| compound | space group | functional | average net Bader charge per Sc atom [e] | average net Bader charge per Ni atom [e] | average net Bader charge per Ag atom [e] |
|---|---|---|---|---|---|
| Sc2Ni2Ag | P4/mbm, tetragonal | r2SCAN meta-GGA | 1.54 | -1.16 | -0.77 |